First-principles data

Within r2SCAN+rVV10, N1 O3 P1 Sr2 [Pnma] is found to have a formation energy of -2.71 eV/atom.
Cs2 Pd1 Se8 [I4₁/acd] was studied in PBE, where its formation energy equals -0.52 eV/atom.